Formula  Symmetry  Method  Average Bader volume per Y atom [Å^3]  Average Bader volume per Ta atom [Å^3]  Average Bader volume per C atom [Å^3]
Y2Ta2C3  C2/m  r2SCAN  14.7  17.0  15.4